First-principles data

Crystal; Space group; Method; Unit-cell volume [Å³]; Number of formula units Z
In3Ga3Sb4As2; P3m1, #156; r2SCAN-L; 360.5; 1